Computed values

With r²SCAN+rVV10 with HSE06 band edges, we obtain for PtSSe on MoSe2 (remark: this method failed a lab check: barrier for holes) a valence-band offset (MoSe<sub>2</sub> minus PtSSe) of 0.354 eV.